[r2SCAN+U] triclinic AgV4O10 (space group P1): stiffness matrix element C44 = 4.6 GPa, stiffness matrix element C55 = 11.1 GPa, stiffness matrix element C66 = 47.8 GPa, stiffness matrix element C14 = 5.2 GPa, stiffness matrix element C15 = 3.0 GPa, stiffness matrix element C16 = 6.0 GPa
[r2SCAN] orthorhombic VCuGaAl (space group Pmmm): stiffness matrix element C11 = 245 GPa, stiffness matrix element C12 = 107 GPa, stiffness matrix element C13 = 92.8 GPa, stiffness matrix element C22 = 257 GPa, stiffness matrix element C23 = 91.7 GPa, stiffness matrix element C33 = 258 GPa
[r2SCAN] monoclinic Sr2Ca3Ag2 (space group C2/m): stiffness matrix element C44 = 16.2 GPa, stiffness matrix element C55 = 8.1 GPa, stiffness matrix element C66 = 12.7 GPa, stiffness matrix element C15 = -0.2 GPa, stiffness matrix element C25 = -1.0 GPa, stiffness matrix element C35 = 2.9 GPa
[r2SCAN+rVV10] monoclinic AgRhTe4 (space group P2/m): stiffness matrix element C46 = 3.7 GPa